Compound; Space group; Case; Method; Result
monoclinic Sn₃AsTeS; #11; -; r2SCAN+rVV10; formation energy -0.19 eV/atom
tetragonal SnIn₂ZnP₄; #121; Cd substitutional on Sn; the study of a defect (r2SCAN, along one configuration coordinate); width of the defect's emission band at half its height, at 300 K 0.18 eV
orthorhombic HfCs₂SeS₂; #63; -; r2SCAN+rVV10; distance to the next valence band 0.12 eV
orthorhombic Ga₅Co₆Zr; #65; -; r2SCAN; states at the Fermi level 0.29 per eV per atom
monoclinic Hf₄CaSr₃O₁₂; #6; -; r2SCAN; bulk modulus 167 GPa
orthorhombic Al₉Rh₂Sc₃; #71; -; r2SCAN; "reflectance (450 nm) 51 %; reflectance (550 nm) 54 %; reflectance (633 nm) 54 %; reflectance (650 nm) 55 %"
orthorhombic AlInPAs; #25; at a pressure of 1.5 GPa; GLLB-SC; electron effective mass 0.32 m_e
Ir2Co3Ag; P3m1; -; PBEsol; formation energy 0.17 eV/atom
GaSiSe; R-3m; -; r2SCAN+D4; "density 4.21 g/cm³; energy above competing phases 4 meV/atom"
rhombohedral Ba₉As₄S₁₅; #160; -; r2SCAN+rVV10; "gap slope with pressure -14.8 meV/GPa; calculated gap slope with log volume 0.53 eV; calculated least direct gap slope with log volume 0.45 eV; hydrostatic bulk modulus 35.9 GPa"
Pm3̄m Na₃OCl(100) deposited on Pm3̄m SrZrO₃(100); -; -; r2SCAN+rVV10; "work of separation 1.85 J/m²; shortest distance across 2.02 Å; interface dipole -0.756 eV"
rhombohedral C₂₄H₃₁BN₉Tl; #160; -; r2SCAN+rVV10; "gap slope with pressure -125 meV/GPa; calculated gap slope with log volume 1.52 eV; calculated least direct gap slope with log volume 1.52 eV; hydrostatic bulk modulus 12.2 GPa"